Computed values

rVV10 gives Zr₃Te₄Se₂ (Cm) a cell volume V (Z = 2) of 535.9 Å³ and a volume per atom of 29.77 Å³.

HSE06 gives AgCr₃O₈ (C2/m) a cell volume V (Z = 2) of 337.2 Å³ and a volume per atom of 14.05 Å³.

PET-OMat-S (machine-learned potential) predicts that CoCuSi2 (Pmn21) (remark: doubtful: it relaxed to a cell whose proportions differ from the given one's by over 8%) has a cell volume V (Z = 2) of 100.0 Å³.

r2SCAN+rVV10 gives PtTe₅ (P2/m) a cell volume V (Z = 1) of 174.8 Å³.

LDA gives HfNb₂C₂ (Immm) a cell volume V (10 atoms) of 133.7 Å³.

PBEsol predicts that Hf₂Ni (I4/mcm) has a cell volume V (12 atoms) of 207.2 Å³.

SOGGA11 gives ReVB₂ (Amm2) a cell volume V (8 atoms) of 79.14 Å³.

BLYP predicts that Ir₂RhAl₃ (Cmmm) has a cell volume V (Z = 2) of 170.5 Å³.